Calculations on CdAuCuGeS3Te (space group P1, no. 1) with PET-OMat-S (machine-learned potential) yield a unit cell volume (8 atoms) of 190.6 Å³.